[r2SCAN] TaVGa2 [Amm2]: unit cell volume (Z = 2) = 122.6 Å³
[r2SCAN+rVV10] calcium copper aluminum carbide (Ca2CuAlC2) [No. 72]: unit cell volume (24 atoms) = 332.6 Å³
[HSE06] intermetallic Mg2Y3In [No. 164]: unit cell volume (Z = 1) = 162.0 Å³
[r2SCAN+rVV10] platinum titanium fluoride (PtTiF7) [No. 1]: unit cell volume = 473.0 Å³, number of formula units Z = 4, volume per atom = 13.14 Å³
[PBEsol] Be4TeO7 [No. 216]: unit cell volume (Z = 4) = 439.8 Å³, volume per atom = 9.162 Å³
[PBEsol] magnesium aluminum gallium oxide (MgAlGaO4) [No. 36]: unit cell volume = 252.1 Å³, number of formula units Z = 4, volume per atom = 9.003 Å³
[Stillinger-Weber (force field)] HgCdSSe [P3m1]: unit cell volume = 105.5 Å³, number of formula units Z = 1
[WC] hcp Cu [P63/mmc]: unit cell volume (2 atoms) = 23.04 Å³, volume per atom = 11.52 Å³
[PBE] PdRu3SiGe3 [No. 6]: unit cell volume = 121.3 Å³, number of atoms in the cell = 8
[r2SCAN+rVV10] strontium gold selenide (SrAuSe2) [No. 12] (remark: doubtful: the cells may differ in a second way, such as a distortion that only some of them made, so their differences needn't come from the stated change): unit cell volume (Z = 2) = 212.5 Å³, volume per atom = 26.57 Å³
[MACE-MPA-0 (machine-learned potential)] Zn2Cd2SeTe3 [No. 38]: unit cell volume (16 atoms) = 503.6 Å³, volume per atom = 31.48 Å³
[WC] CaSbNO2 [No. 140]: unit cell volume = 245.4 Å³, number of formula units Z = 4
[r2SCAN] PbTiAs2O8 [No. 147]: unit cell volume (Z = 1) = 162.7 Å³, volume per atom = 13.56 Å³
[vdW-DF3-opt2] SnGeO3 [No. 148]: unit cell volume (hexagonal axes) = 453.6 Å³, number of formula units Z = 6
[SevenNet-0+D3(BJ) (machine-learned potential)] rock-salt lithium chloride: unit cell volume (8 atoms) = 129.0 Å³
[PBEsol] Ru2Rh [Cmcm]: unit cell volume (Z = 4) = 160.7 Å³
[PBEsol] iron beryllium silicide (Fe3BeSi2) [No. 164]: unit cell volume = 58.38 Å³, number of formula units Z = 1
[r2SCAN+rVV10] cesium hydride (CsH) [No. 63]: unit cell volume (8 atoms) = 225.4 Å³
[r2SCAN+U] Sr7Cu16MgO24 [Cm]: unit cell volume = 1242 Å³, number of atoms in the cell = 96
[PET-MAD-S 1.6 (machine-learned potential)] PbCdSeTe [R3m]: unit cell volume (hexagonal axes, Z = 3) = 344.8 Å³
[r2SCAN+D3(BJ)] Bi2Se2S [C2/m]: unit cell volume (Z = 2) = 279.7 Å³
[PBE] Sr4Bi2PN [No. 38]: unit cell volume = 502.3 Å³, number of formula units Z = 2, volume per atom = 31.39 Å³
[revPBE] Mg3O2S [No. 164]: unit cell volume = 74.94 Å³, number of atoms in the cell = 6
[r2SCAN+rVV10] Rb2UTe2Se [No. 12]: unit cell volume = 897.4 Å³, number of atoms in the cell = 24